Simulation summary

## tetragonal Nb3 O8 Sc1 (P-4m2)
r2SCAN, from the optical spectrum results
plasma energy of the free electrons: 3.34 eV

## orthorhombic Ba13 O12 (Immm)
r2SCAN, from the optical spectrum results
plasma energy of the free electrons: 1.81 eV

## hexagonal As3 Ca3 Y2 (P63/mcm)
r2SCAN, from the optical spectrum results
plasma energy of the free electrons: 1.99 eV

## rhombohedral N2 Ti1 Y1 (R-3m)
r2SCAN, from the optical spectrum results
plasma energy of the free electrons: 5.32 eV

## tetragonal Ag1 Al1 Cu1 Se4 Zn1 (I-4)
r2SCAN+rVV10, from the optical spectrum results
plasma energy of the free electrons: 2.37 eV

## tetragonal N4 O1 Ti4 (I4/m)
r2SCAN, from the optical spectrum results
plasma energy of the free electrons: 4.42 eV

## monoclinic As1 Bi3 Te2 (C2/c)
r2SCAN+rVV10, from the optical spectrum results
plasma energy of the free electrons: 6.19 eV

## hexagonal Ca1 N4 Ti3 (P63/mmc)
r2SCAN, from the optical spectrum results
plasma energy of the free electrons: 2.22 eV

## orthorhombic Li1 O2 Ti1 (Pmmn)
r2SCAN, from the optical spectrum results
plasma energy of the free electrons: 1.60 eV

## rhombohedral Ag1 Al5 H2 O10 Pd2 (R-3m)
r2SCAN, from the optical spectrum results
plasma energy of the free electrons: 2.65 eV

## orthorhombic Sn1 Te3 Y4 (Cmmm), wavelength: 300, thickness: 10
r2SCAN, from the optical spectrum results
plasma energy of the free electrons: 4.44 eV

## orthorhombic Ge3 Pd2 Pr3 (Cmcm)
r2SCAN, from the optical spectrum results
plasma energy of the free electrons: 2.34 eV

## orthorhombic Fe7 Ni5 (Cmmm)
r2SCAN, from the optical spectrum results
plasma energy of the free electrons: 6.30 eV